First-principles data

Ba3As2O8 [R-3m], constrained to the Ba3V2O8 lattice; r²SCAN; average nearest-neighbour interatomic distance 1.915 angstrom